Calculated properties

| compound | symmetry | system | theory | remark | electron effective mass [electron masses] |
|---|---|---|---|---|---|
| α-tellurium dioxide | - | +3% biaxial strain in the (001) plane | HSE06 | - | 0.87 |
| K2NiCl4 (potassium nickel chloride) | P4/mmm | - | r2SCAN | doubtful | 1.49 |
| Fe2SbCl8 | C2/m | - | r2SCAN+U+rVV10 | - | 4.30 |
| ScVIr2Sb2 (scandium vanadium iridium antimonide) | Pmn21 | - | r2SCAN | - | 1.20 |
| RbTaH2Cl8 | P-1 | - | r2SCAN+rVV10 | - | 4.80 |
| BaPbTeO6 | P312 | - | LDA | - | 0.43 |
| Li2MgBr2Cl2 | Cmmm | - | r2SCAN | - | 0.35 |
| BaMnPtO6 (barium manganese platinum oxide) | P312 | - | r2SCAN | - | 2.00 |
| K2Ga2Se3 | C2/m | - | r2SCAN+rVV10 | - | 0.29 |
| PmMo3(BO3)4 | R32 | - | r2SCAN+U | - | 13.00 |
| Fr2Na6Te3Se | Fmm2 | - | PBEsol | - | 0.21 |
| CsRe(PO4)2 | P-3 | - | r2SCAN | - | 3.90 |
| Cs2KNaOI2 | Immm | - | HLE16 | - | 0.50 |
| ScNbO4 (scandium niobate) | C2/c | - | r2SCAN+D3(BJ)-ATM | - | 1.55 |
| HgB2C8N8 | P-3m1 | - | r2SCAN+D3(BJ) | - | 1.34 |
| Sr2MnBr6 (strontium manganese bromide) | P21/c | - | r2SCAN+U+rVV10 | - | 4.60 |